r2SCAN+rVV10 predicts that a-Zr0.49Hf0.28Ta0.23O2.12 (remark: a learned potential made the glass) has a vibrational entropy at 300 K of 2.31 k_B per atom and a zero-point energy of 69.6 meV/atom.
DFT (r2SCAN) predicts that tetragonal NaPdPS4 in I4/mcm, tetragonal has a vibrational entropy (50 K) of 28.0 J/(mol K), a vibrational entropy (100 K) of 74.2 J/(mol K), a vibrational entropy (200 K) of 151.9 J/(mol K), a vibrational entropy (298 K) of 208.6 J/(mol K), a vibrational entropy (600 K) of 321.3 J/(mol K) and a vibrational entropy (1000 K) of 408.1 J/(mol K).
DFT (r2SCAN) gives LaAgSn in F-43m a lowest optical phonon at the zone centre (negative if imaginary) of 117.8 cm⁻¹, a mean linear thermal expansion coefficient at 300 K of 12.72 10⁻⁶/K, a mean Grüneisen parameter at 300 K of 1.758, a heat capacity at constant pressure at 300 K of 74.88 J/(mol K) and an entropy at 298.15 K of 132.54 J/(mol K).
r2SCAN+rVV10 predicts that rhombohedral Ca2AsI in R-3m, rhombohedral has a vibrational entropy (50 K) of 22.4 J/(mol K), a vibrational entropy (100 K) of 60.8 J/(mol K), a vibrational entropy (200 K) of 118.4 J/(mol K), a vibrational entropy (298 K) of 155.6 J/(mol K), a vibrational entropy (600 K) of 224.0 J/(mol K) and a vibrational entropy (1000 K) of 274.4 J/(mol K).